Simulation summary

| Formula | Symmetry | Theory | Remark | Result |
|---|---|---|---|---|
| SrLiBi | P-6m2 | AM05 | - | volume of the unit cell 89.36 Å³; number of atoms in the cell 3; volume per atom 29.79 Å³ |
| barium iron tantalate | P4/mmm | PBE | not the ground state | volume of the unit cell (Z = 1) 137.6 Å³ |
| Mg<sub>14</sub>AlSb | P-6m2 | SevenNet-l3i5 (machine-learned potential) | - | volume of the unit cell (Z = 1) 360.5 Å³ |
| aluminum arsenite | Pnma | r2SCAN | - | volume of the unit cell (20 atoms) 197.2 Å³ |
| Ir<sub>4</sub>Bi<sub>3</sub>SbP<sub>4</sub> | P1 | PBEsol | - | volume of the unit cell (Z = 1) 231.3 Å³ |
| Co<sub>4</sub>PdNi | Cm | EAM (force field) | - | volume of the unit cell (Z = 2) 142.2 Å³ |
| Pb<sub>12</sub>S<sub>10</sub>TeSe | C2/m | PET-MAD-S 1.6 (machine-learned potential) | - | volume of the unit cell (48 atoms) 1328 Å³ |
| BaAgSn | C2 | r2SCAN | - | volume of the unit cell 361.9 Å³; number of formula units Z 4 |
| SrNbNO<sub>2</sub> | I4cm | r2SCAN | - | volume of the unit cell (20 atoms) 268.8 Å³ |
| Cu<sub>2</sub>GaAlO<sub>4</sub> | P-3m1 | r2SCAN | - | volume of the unit cell 84.20 Å³; number of formula units Z 1 |
| ScTlS<sub>2</sub>O<sub>8</sub> | P-3m1 | PBEsol | - | volume of the unit cell (12 atoms) 188.8 Å³ |
| Ti<sub>2</sub>MoN<sub>3</sub> | P-3m1 | PBEsol | - | volume of the unit cell 56.68 Å³; number of atoms in the cell 6 |
| FeNiGe | Cmcm | r2SCAN | - | volume of the unit cell (Z = 4) 149.4 Å³ |
| AlIn<sub>2</sub>GaTe<sub>4</sub> | I422 | PBEsol | - | volume of the unit cell 445.9 Å³; number of formula units Z 2 |
| pyrochlore bismuth stannate | Fd-3m | r2SCAN | - | volume of the unit cell (Z = 8) 1204 Å³; volume per atom 13.68 Å³ |
| InBGe | P6<sub>3</sub>/mmc | PBEsol | - | volume of the unit cell (Z = 2) 107.9 Å³ |
| ZnCdHg<sub>2</sub>SeTe<sub>3</sub> | Pmm2 | MACE-MPA-0 (machine-learned potential) | - | volume of the unit cell (8 atoms) 267.1 Å³ |
| bismuth selenochloride | P2<sub>1</sub>/m | HSE06+D3(BJ) | - | volume of the unit cell 170.9 Å³; number of atoms in the cell 6 |
| Mg7Sn | P-6m2 | MACE-MPA-0 (machine-learned potential) | - | volume of the unit cell (Z = 1) 183.6 Å³ |
| palladium phosphide sulfide | P2/c | r2SCAN+rVV10 | - | volume of the unit cell 224.6 Å³; number of formula units Z 4 |
| YMoSe<sub>3</sub> | P-1 | r2SCAN+rVV10 | - | volume of the unit cell 1665 Å³; number of atoms in the cell 70; volume per atom 23.78 Å³ |
| NbGaB | Cmcm | r2SCAN | - | volume of the unit cell 152.3 Å³; number of atoms in the cell 12 |
| Cd<sub>5</sub>SeTe<sub>4</sub> | R3m | r2SCAN | - | volume of the unit cell (hexagonal axes) 1018 Å³; number of atoms in the cell 30; volume per atom 33.92 Å³ |
| Zn2Sn2SbP3 | C2 | r2SCAN | - | volume of the unit cell 393.4 Å³; number of atoms in the cell 16 |